DFT results

The (31-1) surface of InVF4 in C2/c (ending in F over F and F) was studied in r²SCAN+U, where its direction-averaged surface stress (tensile positive) equals 0.0 N/m.

Within r²SCAN, orthorhombic Ti-Co-Pd compound Ti11Co4Pd9 in Cmmm is found to have a DOS at the Fermi level of 0.72 per eV per atom.

Within r²SCAN, orthorhombic Mg2MnVN4 (magnesium manganese vanadium nitride) in Pmn2_1 is found to have a DOS at the Fermi level of 0.17 per eV per atom.

The (001) surface of Ba3Lu2O6 in I4/mmm (ending in O over Ba, from the bulk band edges) was studied in HSE, where its surface ionisation energy equals 5.17 eV.

Within r²SCAN, monoclinic Ba2 H1 O6 Os1 in Cm is found to have a Neel temperature of 14 K, a mean-field transition temperature TMF of 22 K, a Curie–Weiss temperature of -35 K, a spin wave (SW) bandwidth WSW of 15 meV, a maximum spin-wave velocity of 10 km s⁻¹ and a minimum spin-wave velocity of 3.4 km s⁻¹.

orthorhombic Li2 Mo7 N16 Nb1 V4 in Amm2 was studied in r²SCAN, where its cell volume per atom equals 9.7 Å3/atom.

rhombohedral SrAl2Sb2 (strontium aluminum antimonide) in R-3m was studied in r²SCAN with spin–orbit coupling (remark: The undoped crystal's own electrons and holes change the coefficient by 10 μV/K or more up to 10¹⁸ per cm³ at 300 K, up to 10¹⁹ at 600 K and up to 10¹⁹ at 900 K, and the second set's often at heavier doping and lower temperature too. Those values, of which some even have their sign reversed, hang on the gap, and on giving electrons and holes the same relaxation time. r2SCAN usually makes a gap too narrow. HSE06 gives these bands a gap of 0.29 eV), where its intrinsic electron or hole concentration at room temperature equals 1e+18 per cm³, its intrinsic electron or hole concentration at 600 K equals 7.4e+18 per cm³ and its intrinsic electron or hole concentration at 900 K equals 2e+19 per cm³.

Within r²SCAN, orthorhombic Ru1 Se1 Te1 in Pbca is found to have a lowest E_f (antisite pair) of 4.68 eV.

Within r²SCAN, trigonal BaSr2S3 (barium strontium sulfide) in P-3m1 is found to have a calculated direct band gap of 3.054 eV.

Within r²SCAN, hexagonal B1 La3 O9 W1 in P6_3 (remark: signs depend on the cell's orientation) is found to have an ionic contribution to the clamped EO tensor element r33 of 2.82 pm/V, an ionic contribution to the clamped EO tensor element r13 of -0.27 pm/V, an ionic contribution to the clamped EO tensor element r51 of -0.14 pm/V and an ionic contribution to the clamped EO tensor element r41 of 0.14 pm/V.

Within r²SCAN, Pt5Ag6 in C2/m is found to have a spectral width of the hyperbolic regime of 0.00 eV and an average interband dielectric loss factor ε″ over the 800–2500 nm band of 37.

tetragonal Mg-Ti-Zn compound MgTiZn2 in P4/mmm was studied in r²SCAN (remark: metallic, and in good metals electrons carry most of the heat), where its ratio of bulk modulus to shear modulus equals 1.71, its longitudinal speed of sound equals 5.46 km s⁻¹, its transverse sound velocity equals 3.13 km s⁻¹, its Debye velocity equals 3.48 km s⁻¹, its Debye temperature equals 411 K and its minimum lattice contribution to the thermal conductivity equals 1.0 W/m·K.

Within r²SCAN with spin–orbit coupling, electrons in BiAlTeO6 in P-31c is found to have a max. power factor/τ (T = 300 K) of 6.4 ×10¹⁰ W/(m K² s), a max. power factor/τ (T = 600 K) of 17 ×10¹⁰ W/(m K² s) and a max. power factor/τ (T = 900 K) of 24 ×10¹⁰ W/(m K² s).

Hole transport in cubic Ag4 O4 S1 Te1 in P2_13 was studied in r²SCAN with spin–orbit coupling (remark: The undoped crystal's own electrons and holes change the coefficient by 10 μV/K or more up to 10¹⁸ per cm³ at 900 K, and the second set's often at heavier doping and lower temperature too. Those values hang on the gap, and on giving electrons and holes the same relaxation time. r2SCAN usually makes a gap too narrow. HSE06 gives these bands a gap of 1.73 eV; The holes are so heavy that they may hop rather than move in bands, which the calculation assumes), where its max. power factor/τ (T = 600 K) equals 9.0 ×10¹⁰ W/(m K² s) and its max. power factor/τ (T = 900 K) equals 9.9 ×10¹⁰ W/(m K² s).

In the lab, TiC (Fm-3m) shows a bulk modulus of 242 GPa (rock-salt). Within vdW-DF-cx, cubic TiC is found to have a B0 of 264 GPa.

trigonal ordered MoS0.5SeTe0.5 in P3m1 was studied in rVV10, where its cell volume per atom equals 21.7 Å3/atom.

Within r²SCAN, Ti2FePt2CuAl2 in P-4m2 is found to have a volume scaling exponent of the magnetic moment of 1.55 and an inverse volume compressibility of 178 GPa.

Within r²SCAN, Mg2PaPuO8 in Cmmm is found to have a largest sphere-integrated spin magnetic moment of 1.09 Bohr magnetons.

monoclinic Zr-Co-Ir-Bi compound Zr2CoIrBi2 in Pm was studied in r²SCAN, where its electron mass parallel to the a-axis equals 1.1 m_0 and its effective electron mass in the b direction equals 2.0 m_0.

orthorhombic SrLaInO4 (strontium lanthanum indium oxide) in Pca2_1 was studied in r²SCAN, where its mh* along b equals 0.68 m_0 and its hole effective mass along c equals 1.2 m_0.

orthorhombic CaCu2O3 (calcium copper oxide) in Pmmn (T/K = 300) was studied in r²SCAN, where its heat-carrier mean free path (median) equals 17 nm, its median phonon group velocity (heat-carrying modes) equals 2.8 km s⁻¹ and its median phonon scattering time for heat-carrying modes equals 6.9 ps.

Within rev-vdW-DF2, Nb2CSb in R3m is found to have a mass density of 8.39 g cm⁻³, an energy relative to the most stable decomposition products of 90 meV per atom and a DOS(EF) of 0.72 per eV per atom.

non-crystalline Si0.3Zr0.11Te0.59O2 was studied in r²SCAN+rVV10 (remark: a learned potential made the glass), where its ρ equals 4.675 g cm⁻³, its E-modulus equals 56.427 GPa, its mean number of nearest neighbours around a cation equals 4.274, its avg. bond length equals 1.888 angstrom and its energy of formation ΔEf equals -1.913 eV per atom.

Interstitial H in non-crystalline O0.625Al0.25Hf0.125 (averaged over sites) was studied in HSE (remark: this method failed its lab check; a learned potential made the glass), where its (−/+) CTL above the VBM equals 3.97 eV and its (−/+) CTL below the CBM equals 1.76 eV.

Within r²SCAN, Co2Ga in I4/mmm is found to have a bare conduction-electron plasma energy Ep of 6.79 eV, a lowest plasmon energy of 16.80 eV, a plasmonic figure of merit −ε′/ε″ at 633 nm of 0.43, an αs (opaque sample) of 36 %, a T_lum (film thickness 10 nm) of 34 % and a spectral width of the hyperbolic regime of 0.00 eV.

monoclinic Ba4CoS5 (barium cobalt sulfide) in P2_1/m was studied in HSE, where its largest atomic magnetic moment equals 2.48 Bohr magnetons, its magnetisation μ0M equals 0.00 T and its ferromagnetic stabilization energy relative to the lowest competing magnetic order equals -97 meV per magnetic atom.

tetragonal Nb-V-W compound Nb3VW4 in P4/mmm was studied in r²SCAN, where its small-sphere absorption in water over the 400–700 nm range equals 12 μm²/μm³ and its small-sphere absorption in water over the 700–1350 nm range equals 4.2 μm²/μm³.

Hole transport in monoclinic Ag1 B1 O2 in C2/c was studied in r²SCAN with spin–orbit coupling, where its max. power factor/τ (T = 300 K) equals 12 ×10¹⁰ W/(m K² s), its max. power factor/τ (T = 600 K) equals 29 ×10¹⁰ W/(m K² s) and its max. power factor/τ (T = 900 K) equals 39 ×10¹⁰ W/(m K² s).

Within r²SCAN+U, ZnVP2O7 in P-1 is found to have an absolute value of the nuclear quadrupole coupling constant of vanadium of 2.65 MHz and a max. NQR freq. (V) of 0.535 MHz.

Within HSE, K2Mg2O3 in P21/c is found to have a calculated Eg^dir of 4.63 eV.

Within r²SCAN, orthorhombic Mn3Al2B2 (manganese aluminum boride) in Cmmm (remark: metallic, and in good metals electrons carry most of the heat) is found to have a ratio of bulk modulus to shear modulus of 1.21, a longitudinal speed of sound of 6.91 km s⁻¹, a transverse sound velocity of 4.34 km s⁻¹, a Debye velocity of 4.78 km s⁻¹, a Debye temperature of 641 K and a minimum lattice contribution to the thermal conductivity of 1.8 W/m·K.

When unstrained ZnS (phase not stated) is measured, the electronic permittivity is 5.1 (square of refractive index) and the refractive index is 2.37 (bulk value). Within r²SCAN, 2H-ZnS (strained +2.25% in shear between [0001] and [1-100]) is found to have a wavenumber of the lowest-lying optical phonon at the Brillouin zone centre (negative if imaginary) of 71.90 cm-1, a one-third of the trace of the high-frequency dielectric tensor of 5.383 and a polarization-averaged long-wavelength refractive index of 2.320.